Calculated properties

Formula & Theory & Remark & Result \\
\hline
Pnma TiSi(001) on F-43m InSb(110) & r2SCAN+rVV10 & this method failed a lab check: work of separation & work of separation per unit area 1.45 J/m² \\
NbB2(11-20) [P6/mmm] covered by IrO2(101) [P42/mnm], fit 3 & r2SCAN+rVV10 & - & work of separation per unit area 3.47 J/m²; shortest nearest-neighbour distance across the interface 1.42 angstrom; work function of IrO2 minus that of NbB2 0.629 eV \\
Mo(110) [Im-3m] covered by TaSi2(10-10) [P6422] & r2SCAN+rVV10 & - & work of separation per unit area 4.31 J/m²; shortest nearest-neighbour distance across the interface 2.37 angstrom; work function of TaSi2 minus that of Mo -0.206 eV \\
AlNbO4(001) [C2/m] covered by La2O2S(0001) [P-3m1] & r2SCAN+rVV10 & - & work of separation per unit area 1.18 J/m²; shortest nearest-neighbour distance across the interface 1.83 angstrom; interface dipole potential -1.24 eV \\
BP(111)B [F-43m] covered by Al5C3N(0001) [P63/mmc] & r2SCAN+rVV10 & - & work of separation per unit area 3.06 J/m²; shortest nearest-neighbour distance across the interface 1.65 angstrom; interface dipole potential -2.73 eV \\
AlInP2(001) [P-4m2] [zincblende (100)] covered by KNiF3(100) [Pm-3m] & r2SCAN+rVV10 & - & work of separation per unit area 1.10 J/m²; shortest nearest-neighbour distance across the interface 2.16 angstrom; interface dipole potential 0.84 eV \\
Ca4Sb2O(001) [I4/mmm] covered by PbSe(100) [Fm-3m] & r2SCAN+rVV10 & - & work of separation per unit area 0.596 J/m²; shortest nearest-neighbour distance across the interface 2.96 angstrom; interface dipole potential 0.232 eV \\
LuMg(100) [Pm-3m] covered by TiC(100) [Fm-3m] & r2SCAN+rVV10 & - & work of separation per unit area 2.46 J/m²; shortest nearest-neighbour distance across the interface 2.27 angstrom; work function of TiC minus that of LuMg 1.44 eV \\
GeTe(111) [Fm-3m] covered by CuSbS2(001) [Pnma] & r2SCAN+rVV10 & - & work of separation per unit area 0.43 J/m²; shortest nearest-neighbour distance across the interface 2.86 angstrom; interface dipole potential -0.14 eV \\
Fm-3m Co(100) on Pm-3m ScF3(100) & r2SCAN+rVV10 & this method failed a lab check: work of separation & work of separation per unit area 0.52 J/m² \\
NiPS3(001) [C2/m] covered by Pt(111) [Fm-3m] & r2SCAN+rVV10 & this method failed a lab check: work of separation & work of separation per unit area 2.09 J/m² \\
CdSiAs2(101) [I-42d] covered by SiC(110) [F-43m] & r2SCAN+rVV10 & - & work of separation per unit area 0.744 J/m²; shortest nearest-neighbour distance across the interface 2.22 angstrom; interface dipole potential 0.217 eV \\
Bi2MgO6(101) [P42/mnm] covered by Ni2Si(001) [Pnma] & r2SCAN+rVV10 & this method failed a lab check: work of separation & work of separation per unit area 4.54 J/m² \\
Gd2BiO2(001) [I4/mmm] covered by Zr(0001) [P63/mmc] & r2SCAN+rVV10 & - & work of separation per unit area 3.07 J/m²; shortest nearest-neighbour distance across the interface 2.87 angstrom; work function of Zr minus that of Gd2BiO2 -0.316 eV \\
P-3m1 Ti2O(0001) on P-3m1 AgScSe2(0001) & r2SCAN+rVV10 & this method failed a lab check: work of separation & work of separation per unit area 1.80 J/m² \\
CdSe(100) [F-43m] covered by SrTiN2(001) [P4/nmm] & r2SCAN+rVV10 & - & work of separation per unit area 0.86 J/m²; shortest nearest-neighbour distance across the interface 2.19 angstrom; interface dipole potential -1.93 eV \\